Within PBEsol+DMFT, YPtPdIn (No. 186) is found to have an electronic specific-heat coefficient γ of 5.516 mJ/(mol K²).